Calculations on Bi2PrO4I (No. 123) with r2SCAN+rVV10 yield a conventional cell volume of 153.0 Å³ and a number of atoms in the cell of 8.

Calculations on AcAlI (P-3m1) with rev-vdW-DF2 yield a unit-cell volume of 213.9 Å³ and a number of atoms in the cell of 6.

Calculations on orthorhombic Cr7C3 with DFT (PBE) yield a unit cell volume (Z = 4) of 375.2 Å³.

With r2SCAN+rVV10, we obtain for TlAgF2 (C2/c) a volume of the unit cell of 261.0 Å³ and a number of atoms in the cell of 16.

With r2SCAN+rVV10, we obtain for Fe2Sr8O7N2 (No. 12) a cell volume V (Z = 2) of 604.6 Å³.

Calculations on Ti2LiN3 (No. 12) with HSE06 hybrid DFT yield a unit cell volume (Z = 4) of 221.0 Å³.

With PET-OMat-S+D3(BJ) (machine-learned potential), we obtain for Hf4Se7S (No. 6) a unit cell volume of 291.9 Å³ and a number of formula units Z of 1.

Calculations on Mg2CdTe3 (Cmc21) with DFT (PBEsol) yield a cell volume of 807.3 Å³ and a number of atoms in the cell of 24.

With DFT-LDA, we obtain for ZrLiS2 (No. 160) a unit cell volume (hexagonal axes, 12 atoms) of 206.4 Å³.

Calculations on GeSi5N8 (No. 216) with GFN1-xTB (tight binding) yield a unit-cell volume of 517.1 Å³, a number of formula units Z of 4 and a volume per atom of 9.233 Å³.

With r2SCAN meta-GGA, we obtain for Lu2S3 (No. 70) a conventional cell volume (Z = 16) of 1923 Å³.

Calculations on SnHg2PbS4 (No. 47) with DFT (PBEsol) yield a volume of the unit cell (8 atoms) of 178.5 Å³.

Calculations on SnCuW2 (No. 129) with r2SCAN meta-GGA yield a cell volume of 1371 Å³ and a number of formula units Z of 20.

With HSE06 hybrid DFT, we obtain for ZnSrSbH (No. 8) a cell volume V (24 atoms) of 517.9 Å³ and a volume per atom of 21.58 Å³.

Calculations on Fe2Na3O5 (No. 2) with r2SCAN+U yield a unit cell volume of 214.4 Å³, a number of atoms in the cell of 20 and a volume per atom of 10.72 Å³.

With DFT-LDA, we obtain for AuRhHf4 (No. 123) a unit-cell volume (Z = 1) of 110.9 Å³.